Crystal & Space group & Functional & Average C Bader charge [e] & Average H Bader charge [e] & Average O Bader charge [e] & Average N Bader charge [e] \\
\hline
C₁₃H₁₇N₃O₄ & #2 & r²SCAN+rVV10 & 0.53 & 0.11 & -1.25 & -1.22 \\